Simulation summary

CeCoSb2 in P4/nmm, No. 129
functional: PET-OMat-S (machine-learned potential)
unit cell volume: 182.6 Å³
number of formula units Z: 2

wurtzite GaP in P63mc, No. 186
functional: DFT (r2SCAN)
unit-cell volume: 81.01 Å³
number of atoms in the cell: 4
volume per atom: 20.25 Å³

ordered MnIr2Ga0.5Al0.5 in P4/mmm, No. 123
functional: MACE-MPA-0 (machine-learned potential)
unit cell volume (8 atoms): 111.7 Å³

ordered Hf0.75Ti0.25N in Pm-3m, No. 221
functional: DFT (r2SCAN)
unit cell volume (8 atoms): 88.70 Å³

Ba15CaTi24O64 in Cm, No. 8
functional: DFT (r2SCAN)
volume of the conventional unit cell: 2976 Å³
number of formula units Z: 2

Cs2MgBr2Cl2 in I4/mmm, No. 139
functional: PET-MAD-S 1.6 (machine-learned potential)
cell volume V: 470.6 Å³
number of atoms in the cell: 14
volume per atom: 33.61 Å³

Bi7As3 in Cm, No. 8
functional: DFT (LDA)
volume of the conventional unit cell (20 atoms): 596.9 Å³

FeB-type TiSi in Pnma, No. 62
functional: DFT (PBE)
unit cell volume (8 atoms): 119.3 Å³

ScAsSe2Te in R3m, No. 160
functional: PBE+D3(BJ)
unit-cell volume (hexagonal axes, 30 atoms): 726.8 Å³
volume per atom: 24.23 Å³

MoAl5 in P6322, No. 182
functional: DFT (r2SCAN)
conventional cell volume (12 atoms): 181.2 Å³

Pd5Sn in Pmmn, No. 59
functional: PET-OMAD-S (machine-learned potential)
unit-cell volume (Z = 2): 182.9 Å³

WPtS2Se2 in C2/m
functional: rVV10
cell volume V (12 atoms): 255.9 Å³
volume per atom: 21.32 Å³

BaMg4SiP2 in P4/mmm, No. 123
functional: DFT (r2SCAN)
conventional cell volume: 184.6 Å³
number of formula units Z: 1

ScMg3 in I-43m, No. 217
functional: DFT (r2SCAN)
unit cell volume (Z = 8): 740.8 Å³
volume per atom: 23.15 Å³

Mo2Re2S5TeSe2 in Pm, No. 6
functional: r2SCAN+D3(BJ)
volume of the conventional unit cell: 231.4 Å³
number of formula units Z: 1

Sr2Cu6P5 in I4/mmm
functional: DFT (PBE)
cell volume V: 418.9 Å³
number of atoms in the cell: 26
volume per atom: 16.11 Å³

Pd2SiGe in Pmc21, No. 26
functional: DFT (PBEsol)
cell volume V: 121.5 Å³
number of formula units Z: 2

GaN in R3m, No. 160
functional: MACE-MPA-0 (machine-learned potential)
unit cell volume (hexagonal axes): 350.3 Å³
number of atoms in the cell: 30

Li2PtIn in F-43m, No. 216
functional: PET-OMAD-S (machine-learned potential)
volume of the conventional unit cell (16 atoms): 249.4 Å³

HoNiGe3 in Cmmm, No. 65
functional: DFT (r2SCAN)
cell volume (Z = 4): 352.6 Å³

Pb3SeTe2 in Immm, No. 71
functional: BEEF-vdW
cell volume: 415.8 Å³
number of formula units Z: 2

SrZrAg2Zn2 in P-3m1, No. 164
functional: DFT (r2SCAN)
volume of the unit cell (Z = 1): 132.1 Å³

La3YTa2Nb2O16 in C2, No. 5
functional: DFT (PBEsol)
unit-cell volume (Z = 2): 630.4 Å³

WCrB2 in Amm2, No. 38
functional: hybrid DFT (HSE06)
unit cell volume (8 atoms): 73.90 Å³
volume per atom: 9.238 Å³

Ba2CaB2S6 in C2/m
functional: PET-OMAD-S (machine-learned potential)
conventional cell volume: 510.9 Å³
number of atoms in the cell: 22
volume per atom: 23.22 Å³

Y2HfO3 in I4/mmm, No. 139
functional: MACE-MPA-0 (machine-learned potential)
cell volume: 163.3 Å³
number of formula units Z: 2

Os3Ga2As5 in I4/mmm
functional: DFT (r2SCAN)
conventional cell volume (40 atoms): 661.6 Å³
volume per atom: 16.54 Å³

Mg2WO5 in Cmcm, No. 63
functional: WC
conventional cell volume: 393.1 Å³
number of atoms in the cell: 32
volume per atom: 12.28 Å³

La2Ir7 in R-3m, No. 166
functional: DFT (r2SCAN)
unit-cell volume (hexagonal axes): 987.1 Å³
number of formula units Z: 6

Sn7C in P-43m, No. 215
functional: DFT (r2SCAN)
unit-cell volume: 237.9 Å³
number of atoms in the cell: 8

Y2SiBr2 in R-3m, No. 166
functional: HSE06+D3(BJ)
unit-cell volume (hexagonal axes): 409.5 Å³
number of atoms in the cell: 15

NbW3Mo6 in Amm2, No. 38
functional: DFT (PBEsol)
remark: doubtful: it relaxed to a cell whose proportions differ from the given one's by over 8%
unit-cell volume: 312.4 Å³
number of atoms in the cell: 20